First-principles data

When tetragonal palladium dioxide in P4_2/mnm, No. 136 is calculated with HSE06, the largest principal hole effective mass is 2.7 m_e, the effective hole mass for density of states calculations is 6.9 m_e and the Nv at 300 K is 4.6e+20 cm^-3.